* RbPb2BiCl8 (space group P2/m, no. 10): r²SCAN+rVV10 shifted to the HSE06 gap onset of direct absorption at 1 per μm 4.03 eV, theoretical onset above band gap 0.40 eV, onset of direct absorption at 10 per μm 4.20 eV, direct absorption at 589 nm 0.00 per μm, efficiency of an ideal solar cell 0.5 μm thick by direct absorption 0.0 %
* gallium(III) iodate (space group P6_3, no. 173): r²SCAN shifted to the HSE06 gap onset of direct absorption at 1 per μm 4.98 eV, theoretical onset above band gap 0.07 eV, onset of direct absorption at 10 per μm 5.15 eV, direct absorption at 589 nm 0.00 per μm, efficiency of an ideal solar cell 0.5 μm thick by direct absorption 0.0 %
* SrZn3(CO3)4 (space group R32, no. 155): r²SCAN shifted to the HSE06 gap onset of direct absorption at 1 per μm 6.78 eV, theoretical onset above band gap 0.81 eV, onset of direct absorption at 10 per μm 7.31 eV, direct absorption at 589 nm 0.00 per μm, efficiency of an ideal solar cell 0.5 μm thick by direct absorption 0.0 %
* BaV2Cl6 (space group P-31m): r²SCAN+U+rVV10 shifted to the HSE06 gap onset of direct absorption at 1 per μm 4.24 eV, theoretical onset above band gap 0.11 eV, onset of direct absorption at 10 per μm 6.93 eV, direct absorption at 589 nm 0.00 per μm, efficiency of an ideal solar cell 0.5 μm thick by direct absorption 0.0 %
* KBe2VF8 (space group R-3, no. 148): r²SCAN+U shifted to the HSE06 gap onset of direct absorption at 1 per μm 6.02 eV, theoretical onset above band gap 2.20 eV, onset of direct absorption at 10 per μm 7.41 eV, direct absorption at 589 nm 0.00 per μm, efficiency of an ideal solar cell 0.5 μm thick by direct absorption 0.0 %
* ZnMnO(PO4) (space group C2/c, no. 15): r²SCAN+U shifted to the HSE06 gap onset of direct absorption at 1 per μm 3.48 eV, theoretical onset above band gap 0.71 eV, direct absorption at 589 nm 0.00 per μm, efficiency of an ideal solar cell 0.5 μm thick by direct absorption 1.1 %
* CsBaTiF6 (space group Imma, no. 74): r²SCAN+U shifted to the HSE06 gap onset of direct absorption at 1 per μm 7.66 eV, theoretical onset above band gap 4.48 eV, onset of direct absorption at 10 per μm 8.00 eV, direct absorption at 589 nm 0.00 per μm, efficiency of an ideal solar cell 0.5 μm thick by direct absorption 0.2 %
* CaHAt2 (space group P-1, no. 2): r²SCAN shifted to the HSE06 gap + SOC onset of direct absorption at 1 per μm 3.79 eV, theoretical onset above band gap 0.29 eV, onset of direct absorption at 10 per μm 4.14 eV, direct absorption at 589 nm 0.00 per μm, efficiency of an ideal solar cell 0.5 μm thick by direct absorption 0.5 %
* SnSb2F8 (space group C2/m, no. 12): r²SCAN+rVV10 shifted to the HSE06 gap onset of direct absorption at 1 per μm 4.45 eV, theoretical onset above band gap 0.02 eV, onset of direct absorption at 10 per μm 4.95 eV, direct absorption at 589 nm 0.00 per μm, efficiency of an ideal solar cell 0.5 μm thick by direct absorption 0.0 %
* ScInMo2O8 (space group P-3m1, no. 164): r²SCAN+U shifted to the HSE06 gap onset of direct absorption at 1 per μm 3.77 eV, theoretical onset above band gap 0.04 eV, onset of direct absorption at 10 per μm 4.16 eV, direct absorption at 589 nm 0.00 per μm, efficiency of an ideal solar cell 0.5 μm thick by direct absorption 0.3 %
* Pr4O4(AsO4)Br (space group P4_2/m, no. 84): r²SCAN shifted to the HSE06 gap (remark: 4f levels left out) onset of direct absorption at 1 per μm 5.65 eV, theoretical onset above band gap 0.10 eV, onset of direct absorption at 10 per μm 6.37 eV, direct absorption at 589 nm 0.00 per μm, efficiency of an ideal solar cell 0.5 μm thick by direct absorption 0.0 %
* Li2HgGa2Cl6 (space group P-1, no. 2): r²SCAN+rVV10 shifted to the HSE06 gap onset of direct absorption at 1 per μm 4.06 eV, theoretical onset above band gap 0.19 eV, onset of direct absorption at 10 per μm 4.17 eV, direct absorption at 589 nm 0.00 per μm, efficiency of an ideal solar cell 0.5 μm thick by direct absorption 0.0 %